| formula | symmetry | theory | result |
|---|---|---|---|
| CrPt2Au | P4/mmm | r2SCAN with spin–orbit coupling | orbital moments (spins along c, Pt) 0.057 μB; orbital moments (spins along c, Au) 0.005 μB; orbital moments (spins along a, Cr) 0.110 μB; orbital moments (spins along a, Pt) 0.076 μB; orbital moments (spins along a, Au) 0.003 μB |
| Rh2CoMgC | No. 123 | r2SCAN with spin–orbit coupling | orbital moments (spins along c, Co) 0.081 μB; orbital moments (spins along c, Rh) 0.002 μB |
| CrTiB3 | No. 63 | r2SCAN with spin–orbit coupling | orbital moments (spins along [0 3 −1], Cr) -0.012 μB |
| Ir4MnY2P3 | No. 115 | r2SCAN with spin–orbit coupling | orbital moments (spins along c, Mn) 0.040 μB; orbital moments (spins along a, Mn) 0.050 μB |
| Ru2MnV | No. 123 | r2SCAN with spin–orbit coupling | orbital moments (spins along c, Ru) -0.002 μB; orbital moments (spins along [110], Ru) -0.003 μB |
| Ir5Rh2Cr | No. 139 | r2SCAN with spin–orbit coupling | orbital moments (spins along c, Cr) 0.059 μB; orbital moments (spins along a, Cr) 0.076 μB |
| Ca2CuP2O8 | No. 2 | r2SCAN with spin–orbit coupling | orbital moments (spins along [1 0.44 0.15], Cu) 0.025 μB; orbital moments (spins along [−0.72 1 −0.44], Cu) 0.026 μB |
| SnVF4 | Cmmm | r2SCAN with spin–orbit coupling | orbital moments (spins along a, V) -0.033 μB; orbital moments (spins along b, V) -0.026 μB |
| Mn3Ti2Ge | No. 194 | r2SCAN with spin–orbit coupling | orbital moments (spins along c, Ti) -0.009 μB |
| CoMnYC2 | No. 119 | r2SCAN with spin–orbit coupling | orbital moments (spins along c, Mn) 0.001 μB; orbital moments (spins along c, Co) 0.005 μB; orbital moments (spins along a, Mn) 0.022 μB; orbital moments (spins along a, Co) -0.001 μB |
| Mn2NbGa | P4/mmm | r2SCAN with spin–orbit coupling | orbital moments (spins along a, Nb) -0.021 μB |
| NiFe | No. 51 | r2SCAN with spin–orbit coupling | orbital moments (spins along c, Ni) 0.043 μB; orbital moments (spins along a, Ni) 0.042 μB |
| Hf2Co3 | Cmce | r2SCAN with spin–orbit coupling | orbital moments (spins along c, Hf) -0.002 μB |
| Pd2Rh3Fe3 | No. 71 | r2SCAN with spin–orbit coupling | orbital moments (spins along c, Pd) 0.037 μB |
| CoFe3Sc2 | No. 166 | r2SCAN with spin–orbit coupling | orbital moments (spins along a, Sc) -0.004 μB; orbital moments (spins along a, Co) 0.059 μB |
| MoMnMg2O6 | No. 1 | r2SCAN with spin–orbit coupling | orbital moments (spins along [1 0.87 0.29], Mn) -0.016 μB; orbital moments (spins along [1 0.87 0.29], Mo) -0.037 μB; orbital moments (spins along [0.06 0.27 1], Mn) -0.007 μB; orbital moments (spins along [0.06 0.27 1], Mo) -0.041 μB |
| CoFe6V | No. 123 | r2SCAN with spin–orbit coupling | orbital moments (spins along c, V) -0.027 μB; orbital moments (spins along c, Co) 0.068 μB; orbital moments (spins along a, V) -0.028 μB; orbital moments (spins along a, Co) 0.068 μB |
| CoFeV2 | No. 123 | r2SCAN with spin–orbit coupling | orbital moments (spins along c, V) -0.008 μB; orbital moments (spins along c, Co) 0.041 μB; orbital moments (spins along a, V) -0.008 μB; orbital moments (spins along a, Co) 0.039 μB |
| Fe2GaSi | Pm-3m | r2SCAN with spin–orbit coupling | orbital moments (spins along a, Fe) 0.009 μB |
| Cu2ScCrO4 | P-3m1 | r2SCAN with spin–orbit coupling | orbital moments (spins along c, Cr) -0.026 μB; orbital moments (spins along a, Cr) -0.025 μB |
| Hf3MoFe8 | R3m | r2SCAN with spin–orbit coupling | orbital moments (spins along c, Mo) -0.042 μB; orbital moments (spins along a, Mo) -0.041 μB |
| Al2Pt2Co2MnTi | No. 115 | r2SCAN with spin–orbit coupling | orbital moments (spins along c, Co) 0.030 μB |
| CuPt2Rh | No. 166 | r2SCAN with spin–orbit coupling | orbital moments (spins along c, Cu) 0.001 μB; orbital moments (spins along a, Cu) -0.006 μB |
| Pt3CoV2 | No. 65 | r2SCAN with spin–orbit coupling | orbital moments (spins along b, V) 0.007 μB; orbital moments (spins along a, V) 0.030 μB; orbital moments (spins along a, Co) 0.083 μB |